First-principles data

* Ca5Cu2Cd (space group I4/mcm): r²SCAN ratio of absorption cross-section to particle volume for a small sphere suspended in water at wavelengths of 400 to 700 nm 51 μm²/μm³, ratio of absorption cross-section to particle volume for a small sphere suspended in water at wavelengths of 700 to 1350 nm 4.7 μm²/μm³
* orthorhombic lanthanum scandium oxide: PBEsol, with the gap widened to HSE06's optical dielectric constant ε∞ with the gap opened to match HSE06 4.3, static relative permittivity εr with the bandgap opened to match HSE06 33.8
* Sc6SiTe5 (space group #12): r²SCAN average volume per atom 24.9 Å³/atom
* Rb2BeF4 (rubidium fluoroberyllate) (space group #62), (100) slab, top layer Rb, then F, from the bulk band edges: r²SCAN conduction band minimum below the vacuum level -1.11 eV
* FeNbO4 (iron orthoniobate) (space group #33): r2SCAN+U ΔE_hull 20 meV per atom, density 5.37 g cm⁻³
* Cd2V2O7 (cadmium pyrovanadate) (space group #12): HSE calculated bandgap energy 4.10 eV
* GaH2Rb (space group #62): r²SCAN total (electronic + ionic) dielectric constant 7.8
* La2Ni4SnP3 (space group P-4m2): r²SCAN density of states at the Fermi level 0.58 per eV per atom
* In2S3TeZn (space group #1), electrons as charge carriers: HSE06 + spin-orbit coupling Seebeck coefficient at 600 K and a carrier concentration of 1e+18 cm⁻³ -381 uV/K, Seebeck coefficient at 600 K and a carrier concentration of 1e+19 cm⁻³ -193 uV/K, Seebeck coefficient at 600 K and a carrier concentration of 1e+20 cm⁻³ -65 uV/K
* CoErGa5 (space group #123), neutral cobalt vacancy, 28-atom supercell, referenced to the pure elements: r²SCAN (remark: doubtful: it includes the strain energy of another functional's geometry) formation enthalpy 1.65 eV
* BaIrO5 (space group P-1), neutral O vacancy, site 2i at 0.18 0.71 0.15, O-rich: r²SCAN formation enthalpy -0.42 eV
* L-FMg2N, native nitrogen interstitial, Δμ at the growth limit of lowest defect ΔHf: r2SCAN with HSE06 band edges formation energy (EF = Eg/2) 3.75 eV
* AlCuS4Sn (space group #74): r2SCAN shifted to the HSE06 gap refractive index at 589 nm for light polarized along a 3.05, refractive index along the b axis at 589 nm 2.96, RI at 589 nm (along c) 3.05
* CuGa4InSe8 (space group #111): r2SCAN+rVV10 shear modulus 25.4 GPa, Young's modulus of elasticity 64.5 GPa, transverse contraction ratio 0.27, density 5.35 g cm⁻³, inverse volume compressibility 46.9 GPa, universal anisotropy index (5G_V/GR + KV/KR − 6) 1.2
* NO3PSr2 (space group #62), nitrogen-on-oxygen antisite defect, 8d site (0.23, 0.53, 0.33): r2SCAN with HSE06 band edges E_ZPL (electron capture, initial charge 0) 3.75 eV, relaxation energy for electron capture in charge state 0 1.29 eV, mean phonon energy of the q → q − 1 electron-capture transition with q = 0 63 meV, Huang–Rhys factor S (lower bound, electron capture, q = 0) 20.7, PL peak position for radiative electron capture by the 0 charge state 2.46 eV
* Pt2S10Ti2V (space group #164): r2SCAN+D3(BJ) DOS within ~0.4 eV of EF 0.242 states/eV per atom, spin polarization ratio near the Fermi energy 50.52 %, maximum site-projected spin moment 1.279 μB
* LaN2Nb (space group #62): r²SCAN second-order elastic constant C44 109 GPa, second-order elastic constant C55 109 GPa, second-order elastic constant C66 113 GPa
* HfZr2 (112) surface (space group #63): r²SCAN surface energy γ 2.01 J/m^2
* Ba7Bi8O24 (space group Pm-3m): r²SCAN lowest plasma energy Ep over electric-field directions 3.72 eV, principal plasma energy ratio ħω_p,mid/ħω_p,max 1, solar absorptivity of a planar surface 53 %, luminous transmittance in daylight (10 nm film) 90 %, −ε1/ε2 at 633 nm 0.00, reflectance at 633 nm 1 %
* C7Cr3Mo3N5W6 (space group #1): MACE-MPA-0 (machine-learned potential) average volume per atom 9.8 Å³/atom
* Cs2Se2 (space group #55): HSE06 with spin-orbit coupling calculated bandgap energy 2.23 eV
* amorphous Al0.7Ge0.3O1.65 on 4H-SiC: r2SCAN with hybrid band edges (remark: a learned potential made the glass) hole barrier height 2.755 eV
* Ba4GeAsP3 (space group #218), random substitutional alloy: r2SCAN+rVV10 average volume per atom 31.8 Å³/atom
* LuCdF5 (space group C2/c): PBE0, of the electrons alone, at long wavelengths birefringence δ 0.023, optical index n 1.452
* AgCd2GaS4 (space group #121), silicon at the gallium position, Δμ at the growth limit of lowest defect ΔHf: r2SCAN with HSE06 band edges formation energy (EF = Eg/2) 0.14 eV
* CaYAlO4 (calcium yttrium aluminate) (space group #107): r²SCAN average volume per atom 11.2 Å³/atom
* Ni3In2Sn (space group P6/mmm): SevenNet-0 (machine-learned potential) lowest zone-centre optic mode frequency (negative when imaginary) 47.22 cm⁻¹
* Ba4Te3 (space group R-3m): HSE calculated bandgap energy 0.00 eV
* Mg2MnSe3 (space group #44), 300 K: r2SCAN+rVV10 a-axis lattice thermal conductivity of a single 100 nm grain 7.3 W/(m·K), lattice contribution to the thermal conductivity along b within one grain of size 100 nm 6.0 W/(m·K), c-axis lattice thermal conductivity of a single 100 nm grain 6.2 W/(m·K)
* ClCsH6N2 (space group #15): r2SCAN+rVV10 average volume per atom 13.1 Å³/atom
* NaCa2InCl8 (space group P2/m): r2SCAN+rVV10 calculated bandgap energy 3.90 eV
* AuCuS3Se (10-2) surface (space group #11), top layer half a plane of Se2S4, then S: r²SCAN surface energy γ 0.25 J/m^2